HSEsol+SOC predicts that Ni2CoWMoSi4 in P1, No. 1 has a density of states within about 0.4 eV of the Fermi level of 0.335 states/eV per atom.